| formula | symmetry | method | result |
|---|---|---|---|
| TeSO4 | Cc, no. 9 | r²SCAN | electron occupation of the 5s subshell per tellurium atom 1.5; centre of gravity of the occupied Te 5s states with respect to the top of the valence band -9.07 eV; electron occupation of the 5p subshell per tellurium atom 1.8; centre of gravity of the occupied Te 5p states with respect to the top of the valence band -5.33 eV; electron occupation of the 3p subshell per sulfur atom 2.1; centre of gravity of the occupied S 3p states with respect to the top of the valence band -5.34 eV |
| BaCaGeO4 | P21/m, no. 11 | r²SCAN | electron occupation of the 2p subshell per oxygen atom 5.2; centre of gravity of the occupied O 2p states with respect to the top of the valence band -1.59 eV |
| C4H6FKN2O6S | P-1, no. 2 | r2SCAN+rVV10 | electron occupation of the 2p subshell per nitrogen atom 3.8; centre of gravity of the occupied N 2p states with respect to the top of the valence band -5.24 eV; electron occupation of the 1s subshell per hydrogen atom 0.5; centre of gravity of the occupied H 1s states with respect to the top of the valence band -6.09 eV; electron occupation of the 3p subshell per sulfur atom 1.5; centre of gravity of the occupied S 3p states with respect to the top of the valence band -5.98 eV |
| FePd2Au3 | P-1, no. 2 | r²SCAN | electron occupation of the 3d subshell per iron atom 6.4; EF-referenced center of mass of the occupied Fe 3d partial DOS -3.70 eV; electron occupation of the 4d subshell per palladium atom 9.4; EF-referenced center of mass of the occupied Pd 4d partial DOS -2.57 eV; electron occupation of the 5d subshell per gold atom 9.7; EF-referenced center of mass of the occupied Au 5d partial DOS -4.46 eV |
| ZrMn11B | P1, no. 1 | r²SCAN | electron occupation of the 4d subshell per zirconium atom 3.2; EF-referenced center of mass of the occupied Zr 4d partial DOS -1.99 eV; electron occupation of the 3d subshell per manganese atom 5.6; EF-referenced center of mass of the occupied Mn 3d partial DOS -3.20 eV; electron occupation of the 2p subshell per boron atom 3.0; EF-referenced center of mass of the occupied B 2p partial DOS -3.46 eV |
| SrRhAuGa2 | P4/nmm, no. 129 | r²SCAN | electron occupation of the 4p subshell per gallium atom 2.3; EF-referenced center of mass of the occupied Ga 4p partial DOS -2.94 eV |
| Cs2MnBr2Cl4 | I4/mmm, no. 139 | r2SCAN+U+rVV10 | electron occupation of the 5p subshell per cesium atom 6.0; centre of gravity of the occupied Cs 5p states with respect to the top of the valence band -6.16 eV; electron occupation of the 3d subshell per manganese atom 5.1; centre of gravity of the occupied Mn 3d states with respect to the top of the valence band -4.01 eV; electron occupation of the 4p subshell per bromine atom 5.4; centre of gravity of the occupied Br 4p states with respect to the top of the valence band -1.17 eV |
| ScO | Fm-3m | r²SCAN | electron occupation of the 3d subshell per scandium atom 1.7; EF-referenced center of mass of the occupied Sc 3d partial DOS -3.98 eV; electron occupation of the 2p subshell per oxygen atom 5.0; EF-referenced center of mass of the occupied O 2p partial DOS -7.47 eV |
| PdZr2S4 | Cm, no. 8 | r²SCAN | electron occupation of the 4d subshell per palladium atom 9.1; centre of gravity of the occupied Pd 4d states with respect to the top of the valence band -2.63 eV; electron occupation of the 4d subshell per zirconium atom 2.7; electron occupation of the 3p subshell per sulfur atom 4.6; centre of gravity of the occupied S 3p states with respect to the top of the valence band -3.66 eV |
| Tl2GeTe5 | P4/mbm | r2SCAN+rVV10 | electron occupation of the 6s subshell per thallium atom 1.9; EF-referenced center of mass of the occupied Tl 6s partial DOS -5.17 eV; electron occupation of the 6p subshell per thallium atom 1.1; electron occupation of the 4s subshell per germanium atom 1.5; EF-referenced center of mass of the occupied Ge 4s partial DOS -9.51 eV; electron occupation of the 4p subshell per germanium atom 2.5 |
| ZrNiRhGa | I-4m2, no. 119 | r²SCAN | electron occupation of the 4d subshell per zirconium atom 3.1; EF-referenced center of mass of the occupied Zr 4d partial DOS -3.08 eV; electron occupation of the 3d subshell per nickel atom 8.8; EF-referenced center of mass of the occupied Ni 3d partial DOS -2.25 eV; electron occupation of the 4d subshell per rhodium atom 8.3; EF-referenced center of mass of the occupied Rh 4d partial DOS -3.13 eV |
| Mg4B6O12Se | I-43m | r²SCAN | electron occupation of the 2p subshell per boron atom 1.1; centre of gravity of the occupied B 2p states with respect to the top of the valence band -5.97 eV; electron occupation of the 2p subshell per oxygen atom 5.1; centre of gravity of the occupied O 2p states with respect to the top of the valence band -3.33 eV; electron occupation of the 4p subshell per selenium atom 5.4; centre of gravity of the occupied Se 4p states with respect to the top of the valence band -0.31 eV |
| Na2Tm2B2TeO10 | P21/c, no. 14 | r²SCAN | electron occupation of the 5d subshell per thulium atom 1.2; centre of gravity of the occupied Tm 5d states with respect to the top of the valence band -2.81 eV; electron occupation of the 2p subshell per boron atom 1.0; centre of gravity of the occupied B 2p states with respect to the top of the valence band -4.09 eV; electron occupation of the 5s subshell per tellurium atom 0.7; centre of gravity of the occupied Te 5s states with respect to the top of the valence band -9.49 eV |
| C5H7N3O3 | P21/c, no. 14 | r2SCAN+rVV10 | electron occupation of the 2p subshell per nitrogen atom 3.2; centre of gravity of the occupied N 2p states with respect to the top of the valence band -6.29 eV |
| Y2BiO5 | P21/c | r²SCAN | electron occupation of the 4d subshell per yttrium atom 1.1; EF-referenced center of mass of the occupied Y 4d partial DOS -2.99 eV; electron occupation of the 6s subshell per bismuth atom 1.4; EF-referenced center of mass of the occupied Bi 6s partial DOS -8.83 eV; electron occupation of the 6p subshell per bismuth atom 1.3; EF-referenced center of mass of the occupied Bi 6p partial DOS -4.36 eV |
| Ca2PtCu4Ge3 | P-4m2, no. 115 | r²SCAN | electron occupation of the 4p subshell per germanium atom 3.5; EF-referenced center of mass of the occupied Ge 4p partial DOS -3.04 eV |
| RhSi2 | Cmce, no. 64 | r²SCAN | electron occupation of the 4d subshell per rhodium atom 8.4; EF-referenced center of mass of the occupied Rh 4d partial DOS -3.78 eV; electron occupation of the 3p subshell per silicon atom 2.6; EF-referenced center of mass of the occupied Si 3p partial DOS -4.30 eV |
| Sr4PtTi3O12 | P4/m, no. 83 | r²SCAN | electron occupation of the 5d subshell per platinum atom 7.5; centre of gravity of the occupied Pt 5d states with respect to the top of the valence band -4.18 eV; electron occupation of the 3d subshell per titanium atom 2.0; centre of gravity of the occupied Ti 3d states with respect to the top of the valence band -3.88 eV; electron occupation of the 2p subshell per oxygen atom 5.1; centre of gravity of the occupied O 2p states with respect to the top of the valence band -2.94 eV |
| Na2Cr3Cl8 | C2/m | r2SCAN+U+rVV10 | electron occupation of the 3d subshell per chromium atom 4.6; centre of gravity of the occupied Cr 3d states with respect to the top of the valence band -1.92 eV; electron occupation of the 3p subshell per chlorine atom 5.6; centre of gravity of the occupied Cl 3p states with respect to the top of the valence band -3.81 eV |
| Mg12RhIn3 | P4/mmm, no. 123 | r²SCAN | electron occupation of the 4d subshell per rhodium atom 9.0; EF-referenced center of mass of the occupied Rh 4d partial DOS -1.87 eV; electron occupation of the 5s subshell per indium atom 1.7; EF-referenced center of mass of the occupied In 5s partial DOS -5.61 eV; electron occupation of the 5p subshell per indium atom 3.6; EF-referenced center of mass of the occupied In 5p partial DOS -2.52 eV |
| Cs3TlHg2Br8 | P-3m1, no. 164 | r2SCAN+rVV10 | electron occupation of the 5p subshell per cesium atom 6.0; centre of gravity of the occupied Cs 5p states with respect to the top of the valence band -7.69 eV; electron occupation of the 6s subshell per thallium atom 1.9; centre of gravity of the occupied Tl 6s states with respect to the top of the valence band -3.63 eV; electron occupation of the 6p subshell per thallium atom 1.0; electron occupation of the 5d subshell per mercury atom 10 |
| RuPt | Pmmn | r²SCAN | electron occupation of the 4d subshell per ruthenium atom 7.1; EF-referenced center of mass of the occupied Ru 4d partial DOS -3.07 eV; electron occupation of the 5d subshell per platinum atom 8.8; EF-referenced center of mass of the occupied Pt 5d partial DOS -3.94 eV |
| NaYbIrH6 | F-43m | r²SCAN | electron occupation of the 1s subshell per hydrogen atom 1.2; centre of gravity of the occupied H 1s states with respect to the top of the valence band -6.05 eV |
| Hf3Co2Cu | Cmmm, no. 65 | r²SCAN | electron occupation of the 5d subshell per hafnium atom 3.2; EF-referenced center of mass of the occupied Hf 5d partial DOS -2.50 eV; electron occupation of the 3d subshell per cobalt atom 7.7; EF-referenced center of mass of the occupied Co 3d partial DOS -2.52 eV; electron occupation of the 3d subshell per copper atom 9.6; EF-referenced center of mass of the occupied Cu 3d partial DOS -3.59 eV |
| ScAgZnIn | F-43m | r²SCAN | electron occupation of the 3d subshell per scandium atom 2.1; EF-referenced center of mass of the occupied Sc 3d partial DOS -2.17 eV; electron occupation of the 4d subshell per silver atom 9.7; EF-referenced center of mass of the occupied Ag 4d partial DOS -5.84 eV; electron occupation of the 3d subshell per zinc atom 10; EF-referenced center of mass of the occupied Zn 3d partial DOS -8.00 eV |
| Ti6CCl12 | P1, no. 1 | r2SCAN+U | electron occupation of the 3d subshell per titanium atom 2.6; centre of gravity of the occupied Ti 3d states with respect to the top of the valence band -2.44 eV; electron occupation of the 2p subshell per carbon atom 3.5; centre of gravity of the occupied C 2p states with respect to the top of the valence band -3.10 eV; electron occupation of the 3p subshell per chlorine atom 5.4; centre of gravity of the occupied Cl 3p states with respect to the top of the valence band -4.11 eV |
| Ta | P63/mmc, no. 194 | r²SCAN | electron occupation of the 5d subshell per tantalum atom 4.0; EF-referenced center of mass of the occupied Ta 5d partial DOS -1.71 eV |
| C12H10ClN3O4 | P-1, no. 2 | r2SCAN+rVV10 | electron occupation of the 2p subshell per carbon atom 2.7; centre of gravity of the occupied C 2p states with respect to the top of the valence band -5.10 eV; electron occupation of the 1s subshell per hydrogen atom 0.6; centre of gravity of the occupied H 1s states with respect to the top of the valence band -6.19 eV; electron occupation of the 2p subshell per oxygen atom 4.6; centre of gravity of the occupied O 2p states with respect to the top of the valence band -3.56 eV |
| RuB | P63/mmc, no. 194 | r²SCAN | electron occupation of the 4d subshell per ruthenium atom 7.1; EF-referenced center of mass of the occupied Ru 4d partial DOS -3.65 eV; electron occupation of the 2p subshell per boron atom 2.2; EF-referenced center of mass of the occupied B 2p partial DOS -4.40 eV |
| Sr2La3PaN6 | C2/m, no. 12 | r²SCAN | electron occupation of the 5d subshell per lanthanum atom 1.6; centre of gravity of the occupied La 5d states with respect to the top of the valence band -1.69 eV; electron occupation of the 4f subshell per lanthanum atom 0.2; centre of gravity of the occupied La 4f states with respect to the top of the valence band -1.11 eV; electron occupation of the 6d subshell per protactinium atom 2.2; centre of gravity of the occupied Pa 6d states with respect to the top of the valence band -2.07 eV |
| Co3RuIr12 | P4/mmm, no. 123 | r²SCAN | electron occupation of the 3d subshell per cobalt atom 7.6; EF-referenced center of mass of the occupied Co 3d partial DOS -2.86 eV; electron occupation of the 4d subshell per ruthenium atom 7.2; EF-referenced center of mass of the occupied Ru 4d partial DOS -3.56 eV; electron occupation of the 5d subshell per iridium atom 7.9; EF-referenced center of mass of the occupied Ir 5d partial DOS -3.74 eV |
| Sc2Pt4GaGe | Amm2 | r²SCAN | electron occupation of the 3d subshell per scandium atom 1.8; EF-referenced center of mass of the occupied Sc 3d partial DOS -2.61 eV; electron occupation of the 5d subshell per platinum atom 9.0; EF-referenced center of mass of the occupied Pt 5d partial DOS -3.57 eV; electron occupation of the 4s subshell per gallium atom 1.3; EF-referenced center of mass of the occupied Ga 4s partial DOS -7.17 eV |